Calculated properties

| formula | symmetry | method | proportion of κ_lat due to intermode phonon tunnelling at 300 K (Boltzmann transport, r²SCAN+U) [%] | ratio of κph along the most conductive direction to that along the least conductive (300 K, Boltzmann equation, r²SCAN+U) | smallest principal value of the lattice thermal conductivity tensor at 300 K from the Boltzmann transport equation with r²SCAN+U [W/m·K] | mean relative phonon linewidth at 300 K (BTE, r2SCAN+U) [%] | directionally averaged κL at 300 K (BTE, r2SCAN+U) [W/m·K] |
|---|---|---|---|---|---|---|---|
| Pt₂TiO₆ | No. 60 | Boltzmann equation in r2SCAN+U | 1.43 | 1.97 | 15.84 | 0.88 | 24.18 |